According to EAM (force field), cubic CoPt7 [Fm-3m, no. 225] has a unit cell volume of 463.8 Å³, a number of formula units Z of 4 and a volume per atom of 14.49 Å³.

At the MACE-MPA-0 (machine-learned potential) level, trigonal Ba3ScMn2O9 [P-3m1, no. 164] shows a unit cell volume of 198.8 Å³ and a number of atoms in the cell of 15.

According to HSE06+D3, trigonal Sn2PtS3Se3 [P3m1, no. 156] has a unit cell volume of 208.8 Å³ and a number of formula units Z of 1.

At the rigid-ion Morse (force field) level, tetragonal Sr2TiSnO6 [P4/mbm, no. 127] shows a unit cell volume of 254.5 Å³ and a number of formula units Z of 2.

At the r²SCAN level, tetragonal Mo2IrNi [P4/mmm, no. 123] shows a unit cell volume (Z = 1) of 55.67 Å³.

At the PBE level, cubic MgZrAgTl [F-43m, no. 216] shows a unit cell volume of 339.2 Å³ and a number of formula units Z of 4.

At the PBEsol level, tetragonal Fe7CoPtNi5 [P4mm, no. 99] shows a unit cell volume of 157.1 Å³ and a number of atoms in the cell of 14.

According to r²SCAN, orthorhombic Sr3Al2SnGe [Imm2, no. 44] has a unit cell volume (Z = 2) of 422.1 Å³.

According to HSE06, cubic aluminium nitride (AlN) [Fm-3m, no. 225] has a unit cell volume of 65.44 Å³, a number of atoms in the cell of 8 and a volume per atom of 8.180 Å³.

At the r²SCAN level, tetragonal Hf6ZrTiRh4 [I4mm, no. 107] shows a unit cell volume of 438.5 Å³ and a number of formula units Z of 2.

At the PBEsol level, trigonal NaLi2LuP2 [P-3m1, no. 164] shows a unit cell volume of 101.0 Å³ and a number of formula units Z of 1.

According to LDA, cubic TiWMoAl [F-43m, no. 216] has a unit cell volume of 238.8 Å³ and a number of formula units Z of 4.

According to r²SCAN, hexagonal Ti6Si2B [P-62m, no. 189] has a unit cell volume of 131.2 Å³ and a number of formula units Z of 1.

At the RPBE level, trigonal CdSiCS [P3m1, no. 156] shows a unit cell volume (4 atoms) of 65.97 Å³.

According to PBEsol, Fe3Co6Ni2Pd4 [P1] has a unit cell volume (Z = 1) of 178.1 Å³.

According to r2SCAN+rVV10, tetragonal LiLa2I3 [I4/mmm, no. 139] has a unit cell volume of 381.5 Å³ and a number of atoms in the cell of 12.

According to r²SCAN, hexagonal Hf3Co2Au3 [P-62m, no. 189] has a unit cell volume of 134.2 Å³ and a number of atoms in the cell of 8.

According to PBE, monoclinic CdSnO2 [Cm, no. 8] has a unit cell volume of 470.0 Å³ and a number of atoms in the cell of 24.

According to MS2, rock-salt thorium nitride has a unit cell volume of 135.0 Å³ and a number of atoms in the cell of 8.

According to LDA, trigonal CaAg2Se2 [P-3m1, no. 164] has a unit cell volume (5 atoms) of 106.4 Å³.

At the PET-OMAD-S (machine-learned potential) level, rhombohedral BeCd6Te7 [R3, no. 146] shows a unit cell volume (hexagonal axes) of 1349 Å³ and a number of formula units Z of 3.

At the r²SCAN level, tetragonal V2MoIr [P4/mmm, no. 123] shows a unit cell volume of 55.92 Å³ and a number of atoms in the cell of 4.

At the PBEsol level, rhombohedral LiInGe2O6 [R3, no. 146] shows a unit cell volume (hexagonal axes, 30 atoms) of 295.5 Å³.

At the PBE level, orthorhombic Dy3Fe2Si3 [Cmcm, no. 63] shows a unit cell volume (32 atoms) of 583.4 Å³.

At the r²SCAN level, Mo2CoGa3 [P4132] shows a unit cell volume of 326.2 Å³ and a number of formula units Z of 4.

According to MACE-MPA-0 (machine-learned potential), trigonal Cd3Zn3S4Se2 [P3m1, no. 156] has a unit cell volume of 292.9 Å³ and a number of atoms in the cell of 12.

At the PET-OMAD-S (machine-learned potential) level, CsCl-type ScCu shows a unit cell volume (Z = 1) of 33.06 Å³.

According to r²SCAN, tetragonal Ag2RbPS4 [I-42m, no. 121] has a unit cell volume (16 atoms) of 373.4 Å³ and a volume per atom of 23.34 Å³.

According to r2SCAN+rVV10, trigonal copper gallium ditelluride (CuGaTe2) [P3m1, no. 156] has a unit cell volume of 108.4 Å³ and a number of formula units Z of 1.

At the HSE06 level, orthorhombic Ni2PdO4 [Cmmm, no. 65] (remark: not the ground state) shows a unit cell volume of 150.3 Å³ and a number of atoms in the cell of 14.

At the SevenNet-0 (machine-learned potential) level, Y2CoGa8 [P4/mmm] shows a unit cell volume (11 atoms) of 200.8 Å³ and a volume per atom of 18.25 Å³.

At the r²SCAN level, monoclinic Hf2NbO6 [P21/c, no. 14] shows a unit cell volume of 409.3 Å³ and a number of atoms in the cell of 36.